First-principles data

Compound & Symmetry & Theory & Energy above hull (E_hull) [meV/atom] & Atomization energy per atom [eV per atom] & ρ [g/cm^3] \\
\hline
SrMg30ZnO32 & P4/mmm, tetragonal & r²SCAN & 46 & 5.16 & 3.77 \\